Crystal	Symmetry	Case	Functional	Remark	Result
GaNbO4	C2/m, No. 12	-	DFT (PBEsol)	-	lowest optical-branch frequency at the BZ center (negative for an imaginary mode) 106.7 1/cm; mean clamped-ion dielectric constant 4.574; static refractive index n(0) averaged over directions 2.139
MgVCl6	R-3, No. 148	in the MgCrCl6 lattice	r2SCAN meta-GGA	doubtful: the run may have ended in a false, metastable or unconverged electronic or spin state	lowest optical-branch frequency at the BZ center (negative for an imaginary mode) -303.7 1/cm
Li2LuO6I	R-3, No. 148	at 8 GPa	r2SCAN meta-GGA	-	lowest optical-branch frequency at the BZ center (negative for an imaginary mode) 139.3 1/cm; mean clamped-ion dielectric constant 3.511; static refractive index n(0) averaged over directions 1.874; birefringence (ne − no) 0.027
La6Zn4AlIn	I4/mmm, No. 139	-	DFT (PBEsol)	-	lowest optical-branch frequency at the BZ center (negative for an imaginary mode) 30.55 1/cm
ZrCdGa2	P4/mmm, No. 123	-	SevenNet-l3i5 (machine-learned potential)	-	lowest optical-branch frequency at the BZ center (negative for an imaginary mode) 91.77 1/cm
LiCu2Si	Fm-3m, No. 225	-	HSE12s+SOC	-	lowest optical-branch frequency at the BZ center (negative for an imaginary mode) 129.6 1/cm
K2WOCl5	I4mm, No. 107	-	r2SCAN meta-GGA	-	lowest optical-branch frequency at the BZ center (negative for an imaginary mode) -44.07 1/cm
HfGeO4	Cmmm, No. 65	under biaxial strain of +3% in the (001) plane, other dimensions fixed	r2SCAN meta-GGA	-	lowest optical-branch frequency at the BZ center (negative for an imaginary mode) 140.2 1/cm
MoNi5	P-62m	-	SevenNet-l3i5 (machine-learned potential)	-	lowest optical-branch frequency at the BZ center (negative for an imaginary mode) 125.9 1/cm
MgCdZnO3	Imm2, No. 44	-	PET-MAD-S 1.6 (machine-learned potential)	-	lowest optical-branch frequency at the BZ center (negative for an imaginary mode) 85.65 1/cm; directionally averaged lattice thermal conductivity κL at 300 K 21.59 W/m·K; orientation-averaged phonon thermal conductivity at 300 K for isotopically pure material 22.96 W/m·K
WZrS2Se2	P3m1, No. 156	under biaxial strain of +1.6% in the (0001) plane	rVV10	-	lowest optical-branch frequency at the BZ center (negative for an imaginary mode) 19.72 1/cm
MgYIr2Ga2	P-3m1, No. 164	-	SevenNet-0 (machine-learned potential)	-	lowest optical-branch frequency at the BZ center (negative for an imaginary mode) 63.12 1/cm
Cs2SrSnTe4	I-42m, No. 121	-	DFT (PBEsol)	-	lowest optical-branch frequency at the BZ center (negative for an imaginary mode) 38.73 1/cm
Ca2CuAl3	P6_3/mmc, No. 194	-	DFT (PBEsol)	-	lowest optical-branch frequency at the BZ center (negative for an imaginary mode) 106.2 1/cm
AuCu3-type YPd3	-	-	PET-OMAD-S (machine-learned potential)	-	lowest optical-branch frequency at the BZ center (negative for an imaginary mode) 126.5 1/cm
CrIrGa	P3m1, No. 156	-	MACE-MPA-0 (machine-learned potential)	-	lowest optical-branch frequency at the BZ center (negative for an imaginary mode) 88.14 1/cm
Y2NBi	P4/nmm, No. 129	-	MACE-MPA-0 (machine-learned potential)	-	lowest optical-branch frequency at the BZ center (negative for an imaginary mode) 50.98 1/cm
InBiSe	P21/m	-	DFT-LDA	-	lowest optical-branch frequency at the BZ center (negative for an imaginary mode) 31.09 1/cm
YCo	Cmcm, No. 63	in the YGe lattice	DFT (PBEsol)	-	lowest optical-branch frequency at the BZ center (negative for an imaginary mode) 91.28 1/cm
CoMn7	Fm-3m, No. 225	-	DFT (PBEsol)	-	lowest optical-branch frequency at the BZ center (negative for an imaginary mode) 139.9 1/cm
Sb3GaN2As2	Cmm2, No. 35	in the In3GaN2As2 lattice	DFT (PBEsol)	-	lowest optical-branch frequency at the BZ center (negative for an imaginary mode) -120.9 1/cm
CoAg5	Cmmm, No. 65	-	DFT (PBEsol)	not the ground state	lowest optical-branch frequency at the BZ center (negative for an imaginary mode) 103.6 1/cm
KRbNaInF6	F-43m, No. 216	-	r2SCAN meta-GGA	-	lowest optical-branch frequency at the BZ center (negative for an imaginary mode) -52.66 1/cm
rock salt TiC	Fm-3m, No. 225	+0.75% uniaxial strain parallel to [001]	GFN1-xTB (tight binding)	-	lowest optical-branch frequency at the BZ center (negative for an imaginary mode) 356.4 1/cm